First-principles data

wurtzite aluminum nitride / r2SCAN+rVV10 / cell volume (4 atoms) 41.48 Å³